Simulation summary

Ir3B2 (R-3c) by r²SCAN → volume 12 Å³ per atom
hexagonal LuTiAl6 (P-6m2) by MS1 → volume 17 Å³ per atom